Q: What does LDA give for CsRbBr2F2 (No. 63)?
A: The cell volume V (24 atoms) is 627.6 Å³ and the volume per atom is 26.15 Å³.

Q: What does r2SCAN give for LiPbNdIrO6 (No. 4)?
A: The cell volume (Z = 2) is 280.2 Å³.

Q: What does LDA give for ordered In0.4Al0.6P (No. 119)?
A: The unit cell volume (20 atoms) is 436.9 Å³ and the volume per atom is 21.84 Å³.

Task: estimate the HSE06 result for Rb5AgAs2 (R-3m).
Answer: unit cell volume (hexagonal axes, 24 atoms) 888.1 Å³ and volume per atom 37.00 Å³

Q: What does PBE give for Sc2O3 (R-3c)?
A: The unit cell volume (hexagonal axes) is 355.9 Å³ and the number of formula units Z is 6.

Q: What does r2SCAN give for Co7Rh3 (C2/m)?
A: The cell volume (Z = 2) is 241.2 Å³ and the volume per atom is 12.06 Å³.

Task: estimate the PBEsol result for InSb2Se (No. 123).
Answer: cell volume (4 atoms) 106.6 Å³

Q: What does PBE give for YNb (R-3m)?
A: The cell volume V (hexagonal axes, 6 atoms) is 140.4 Å³.

Task: estimate the MACE-MPA-0 (machine-learned potential) result for Sr2ScAuO6 (No. 225).
Answer: conventional cell volume (40 atoms) 536.9 Å³

Task: estimate the r²SCAN+rVV10 result for Ag2Te2Se (No. 12).
Answer: volume of the unit cell (Z = 2) 258.2 Å³ and volume per atom 25.82 Å³

Q: What does r²SCAN+U give for tetragonal zircon BiVO4 (No. 141)?
A: The unit cell volume (24 atoms) is 343.7 Å³ and the volume per atom is 14.32 Å³.

Q: What does r2SCAN give for Sc3BiN (No. 221)?
A: The unit cell volume is 90.35 Å³ and the number of formula units Z is 1.

Task: estimate the r2SCAN result for Na14LiBa14N6 (Fm-3m).
Answer: unit cell volume (140 atoms) 5741 Å³ and volume per atom 41.01 Å³

Q: What does PBE give for zinc-blende CdS (F-43m)?
A: The cell volume V (8 atoms) is 207.0 Å³ and the volume per atom is 25.88 Å³.

Q: What does rVV10 give for Ba3SrTe2Br4 (No. 6)?
A: The cell volume is 403.9 Å³, the number of formula units Z is 1 and the volume per atom is 40.39 Å³.

Task: estimate the r2SCAN result for In2GaBBi2Sb2 (No. 25).
Answer: conventional cell volume 243.4 Å³ and number of atoms in the cell 8